Calculated properties

[DFT-r2SCAN] Sr₄ZrIr₂O₉ (101̄0) (P321): surface energy per unit area = 1.27 J m-2